Q: What does r²SCAN+rVV10 give for Tl2Ag2SnTe4 (space group Fmm2)?
A: The energy separation between the two highest valence bands is 0.21 eV.

Task: estimate the r²SCAN+rVV10 result for C14H14N4S2 (space group P2_1/c).
Answer: energy separation between the two highest valence bands 0.00 eV

Q: What does r2SCAN meta-GGA give for BeBa3ON2 (space group P4/mmm)?
A: The energy separation between the two highest valence bands is 0.00 eV.

Q: What does r2SCAN meta-GGA give for Sm3Pm5N8 (space group R-3m)?
A: The energy separation between the two highest valence bands is 0.00 eV.

Task: estimate the r2SCAN meta-GGA result for Cu3LuS3 (space group R-3).
Answer: energy separation between the two highest valence bands 0.00 eV

Q: What does r²SCAN+rVV10 give for C4H6O2S4 (space group P-1)?
A: The energy separation between the two highest valence bands is 0.09 eV.

Q: What does r2SCAN meta-GGA give for Sr2MgMoO6 (space group P21/c)?
A: The energy separation between the two highest valence bands is 0.00 eV.

Q: What does r2SCAN meta-GGA give for InTlCs2F6 (space group Fm-3m)?
A: The energy separation between the two highest valence bands is 2.00 eV.

Q: What does r2SCAN meta-GGA give for Ba2SmBiO6 (space group R-3)?
A: The energy separation between the two highest valence bands is 0.03 eV.

Q: What does r²SCAN+rVV10 give for Tl3OCl (space group P6_3/mmc)?
A: The energy separation between the two highest valence bands is 0.30 eV.

Q: What does r²SCAN+rVV10 give for AuNa5Cl4 (space group I4/mmm)?
A: The energy separation between the two highest valence bands is 1.62 eV.

Q: What does r2SCAN meta-GGA give for TbPS (space group Pnma)?
A: The energy separation between the two highest valence bands is 0.00 eV.

Q: What does r²SCAN+rVV10 give for C3H7O2N (space group P-1)?
A: The energy separation between the two highest valence bands is 0.03 eV.

Q: What does r2SCAN meta-GGA give for Li6NI2Br (space group I4/m)?
A: The energy separation between the two highest valence bands is 0.00 eV.

Q: What does r2SCAN meta-GGA give for W4Ba11O23 (space group P1)?
A: The energy separation between the two highest valence bands is 0.00 eV.

Task: estimate the r²SCAN+rVV10 result for AcLaTl2S4 (space group P2/m).
Answer: energy separation between the two highest valence bands 0.34 eV

Q: What does r²SCAN+rVV10 give for Na2CeI6 (space group R-3)?
A: The energy separation between the two highest valence bands is 0.02 eV.

Task: estimate the r2SCAN meta-GGA result for SnLaF5 (space group C2/c).
Answer: energy separation between the two highest valence bands 0.32 eV

Q: What does r2SCAN meta-GGA give for cesium zinc orthophosphate (space group Pnma)?
A: The energy separation between the two highest valence bands is 0.00 eV.

Q: What does r²SCAN+rVV10 give for AcNaFr2I6 (space group Fm-3m)?
A: The energy separation between the two highest valence bands is 0.00 eV.

Q: What does r2SCAN meta-GGA give for Bi2Sr2O2Se3 (space group C2/m)?
A: The energy separation between the two highest valence bands is 1.12 eV.

Task: estimate the r²SCAN+rVV10 result for BiI3 (space group P-31m).
Answer: energy separation between the two highest valence bands 0.00 eV

Q: What does r²SCAN+rVV10 give for C5H16NO5P (space group P-1)?
A: The energy separation between the two highest valence bands is 0.01 eV.

Task: estimate the r2SCAN meta-GGA result for InAuS (space group P2_1/c).
Answer: energy separation between the two highest valence bands 0.15 eV